Calculated properties

| crystal | space group | functional | result |
|---|---|---|---|
| Ag$_3$AuF$_6$ | P2$_1$/c | r²SCAN | hole mass (along c) 4.7 m_e; hole mass (along b) 4.9 m_e; hole mass (normal to the bc plane) 28 m_e |
| Sc$_4$PdGaAl$_2$ | R$\bar{3}$m | r²SCAN | shear modulus 36.5 GPa; Young's modulus 96.5 GPa; Poisson ratio 0.32; density 4.50 g/cm³; hydrostatic bulk modulus 89.6 GPa; universal anisotropy index 3.6 |
| InAsTe$_3$ | P2$_1$/m | rev-vdW-DF2 | depth of a free layer's highest filled level below the vacuum's 5.182 eV; net moment of a free layer 0 μB per nm²; theoretical excess of a free layer's band gap over the crystal's 0.00 eV; step in the vacuum level across a free layer 0.00 eV |
| Na$_3$Er$_2$BiTe$_6$ | C2/m | r2SCAN+rVV10 | nearest neighbours (Er–Te) 3.06 Å; nearest neighbours (Bi–Te) 3.12 Å; nearest neighbours (Na–Te) 3.18 Å |